DFT results

PtNi3Sc4Sb4 [P-43m] was studied in PET-OMAD-S (machine-learned potential), where its unit-cell volume equals 228.5 Å³, its number of formula units Z equals 1 and its volume per atom equals 19.04 Å³.

As2Se3 [C2/m] was studied in DFT-LDA, where its conventional cell volume equals 443.8 Å³, its number of formula units Z equals 4 and its volume per atom equals 22.19 Å³.

GaIn3O6 [Ia-3] was studied in r²SCAN, where its volume of the unit cell equals 980.8 Å³, its number of formula units Z equals 8 and its volume per atom equals 12.26 Å³.

Within MACE-MPA-0 (machine-learned potential), IrSrO3 [P63mc] is found to have a volume of the conventional unit cell (10 atoms) of 141.9 Å³.

Sr3Fe2O5Br2 [I4/mmm] was studied in PBE+D3(BJ), where its volume of the unit cell equals 393.6 Å³ and its number of atoms in the cell equals 24.

Within r²SCAN, Rh2TaYSb2 [Pmn21] is found to have a conventional cell volume of 254.0 Å³, a number of formula units Z of 2 and a volume per atom of 21.17 Å³.

GaIr2Ta2Sb [I-42d] was studied in r²SCAN, where its unit cell volume (24 atoms) equals 453.6 Å³ and its volume per atom equals 18.90 Å³.

Within r²SCAN, GaCoMn2 [Imm2] is found to have a unit cell volume of 104.8 Å³ and a number of atoms in the cell of 8.

Within r²SCAN, PbZn3Te4 [P-43m] is found to have a unit cell volume (8 atoms) of 264.2 Å³.

Within r²SCAN, AsSb [C2/m] is found to have a unit cell volume (8 atoms) of 217.2 Å³ and a volume per atom of 27.15 Å³.

In2Ta3Se6 [P-6m2] was studied in r²SCAN+rVV10, where its cell volume V equals 247.8 Å³ and its number of formula units Z equals 1.

ScMnCl5 [C2/c] was studied in r²SCAN+U+rVV10, where its volume of the conventional unit cell (Z = 4) equals 737.8 Å³.

Within r²SCAN, AlPd4Ni [Cmmm] is found to have a unit-cell volume of 166.8 Å³ and a number of atoms in the cell of 12.

ReCoN2 [P-6] was studied in r²SCAN, where its volume of the conventional unit cell equals 299.0 Å³, its number of formula units Z equals 7 and its volume per atom equals 10.68 Å³.

Sn2CaO5 [C2/c] was studied in SevenNet-l3i5 (machine-learned potential), where its unit cell volume (32 atoms) equals 467.6 Å³.

Within rev-vdW-DF2, SnWTa2S8 [Cm] is found to have a unit cell volume of 479.3 Å³, a number of atoms in the cell of 24 and a volume per atom of 19.97 Å³.

TiCs2O3 [Cmcm] was studied in r²SCAN, where its unit-cell volume (24 atoms) equals 561.8 Å³.

Al2Hg [Fm-3m] was studied in PET-OMat-S (machine-learned potential), where its conventional cell volume (12 atoms) equals 251.1 Å³.

Within GGA-PBEsol, ordered Ga0.25In0.75P0.75As0.25 [Pm] is found to have a unit-cell volume (8 atoms) of 197.6 Å³ and a volume per atom of 24.70 Å³.

Within rVV10, TiS2 [P63mc] is found to have a cell volume V (Z = 2) of 119.5 Å³.

Within MACE-MPA-0 (machine-learned potential), Mg3Mn3Se4Te2 [P3m1] (remark: not the ground state) is found to have a volume of the unit cell (12 atoms) of 345.9 Å³.

Within rev-vdW-DF2, ZnSe [P42/mnm] is found to have a volume of the conventional unit cell (8 atoms) of 197.8 Å³.

A15 IrMo3 was studied in HSE, where its volume of the unit cell (8 atoms) equals 120.7 Å³.

Within MS-PBEl, Hf2P3 [Cmcm] is found to have a volume of the unit cell of 355.9 Å³ and a number of atoms in the cell of 20.

Within r²SCAN, NbCrO3 [R-3c] is found to have a cell volume V (hexagonal axes, 30 atoms) of 348.5 Å³ and a volume per atom of 11.62 Å³.

Within GGA-PBEsol, ordered Cs1.5Rb0.5AuAs0.5P0.5 [Pm] is found to have a volume of the unit cell of 268.0 Å³ and a number of atoms in the cell of 8.

ordered In0.5Ga0.5P0.5As0.5 [P3m1] was studied in GFN1-xTB (tight binding), where its unit-cell volume (4 atoms) equals 97.56 Å³.

Within rVV10, Sn2SiGeO8 [Immm] is found to have a unit cell volume of 258.6 Å³ and a number of formula units Z of 2.

Ga4Se3S [Cm] was studied in DFT-LDA, where its volume of the conventional unit cell equals 366.5 Å³, its number of formula units Z equals 2 and its volume per atom equals 22.91 Å³.

Cu2Sb-type AlMnGe [P4/nmm] was studied in HSE (remark: doubtful), where its unit-cell volume (6 atoms) equals 99.14 Å³ and its volume per atom equals 16.52 Å³.

Co4W2NbZrTa4 [Amm2] was studied in r²SCAN, where its unit cell volume equals 365.9 Å³ and its number of formula units Z equals 2.

Within r²SCAN, rock-salt LaSb [Fm-3m] is found to have a unit-cell volume (8 atoms) of 282.7 Å³.